ordered Mg₀.₇₅Zn₀.₂₅S (No. 215) by DFT (r2SCAN) -> powder d_eff 1.97 pm/V, largest nonlinear optical coefficient d with fundamental and second harmonic polarised in the same direction 2.69 pm/V, index of refraction (n) 2.032, Miller's rule coefficient Δ 0.064 pm/V
CdBeSi₂As₄ (No. 82) by DFT (r2SCAN) -> powder d_eff 60.2 pm/V, largest nonlinear optical coefficient d with fundamental and second harmonic polarised in the same direction 82.2 pm/V, Miller's rule coefficient Δ 0.066 pm/V
BaLaZnNbO6 (P1) by DFT (r2SCAN) -> powder d_eff 2.98 pm/V, largest nonlinear optical coefficient d with fundamental and second harmonic polarised in the same direction 4.94 pm/V, Miller's rule coefficient Δ 0.053 pm/V
Sr₅B₃O₉Cl (No. 20) by DFT (r2SCAN) -> powder d_eff 0.46 pm/V, largest nonlinear optical coefficient d with fundamental and second harmonic polarised in the same direction 0.62 pm/V, Miller's rule coefficient Δ 0.063 pm/V
ordered Ba₀.₅Sr₀.₅Ga₂O₄ (No. 44) by DFT (r2SCAN) -> powder d_eff 1.07 pm/V, largest nonlinear optical coefficient d with fundamental and second harmonic polarised in the same direction 1.98 pm/V, Miller's rule coefficient Δ 0.093 pm/V
ordered HgGe₀.₅Si₀.₅P₂ (No. 82) by DFT (r2SCAN) -> powder d_eff 158 pm/V, largest nonlinear optical coefficient d with fundamental and second harmonic polarised in the same direction 216 pm/V, Miller's rule coefficient Δ 0.090 pm/V
AsS2 (C2) by DFT (r2SCAN) -> powder d_eff 33.0 pm/V, largest nonlinear optical coefficient d with fundamental and second harmonic polarised in the same direction 77.1 pm/V, Miller's rule coefficient Δ 0.138 pm/V
chalcopyrite AlAgSe₂ by DFT (r2SCAN) -> powder d_eff 10.0 pm/V, largest nonlinear optical coefficient d with fundamental and second harmonic polarised in the same direction 13.7 pm/V, Miller's rule coefficient Δ 0.075 pm/V
HgCd2SeS2 (Cmc21) by DFT (r2SCAN) -> powder d_eff 20.1 pm/V, largest nonlinear optical coefficient d with fundamental and second harmonic polarised in the same direction 35.7 pm/V, Miller's rule coefficient Δ 0.103 pm/V
MgZnS2 (Cm) by DFT (r2SCAN) -> powder d_eff 3.82 pm/V, largest nonlinear optical coefficient d with fundamental and second harmonic polarised in the same direction 5.42 pm/V, Miller's rule coefficient Δ 0.088 pm/V
Cu2ZnTiS4 (I-42m) by DFT (r2SCAN) -> powder d_eff 55.6 pm/V, largest nonlinear optical coefficient d with fundamental and second harmonic polarised in the same direction 76.0 pm/V, Miller's rule coefficient Δ 0.079 pm/V
Zn₂MgS₃ (No. 36) by DFT (r2SCAN) -> powder d_eff 3.04 pm/V, largest nonlinear optical coefficient d with fundamental and second harmonic polarised in the same direction 6.11 pm/V, Miller's rule coefficient Δ 0.057 pm/V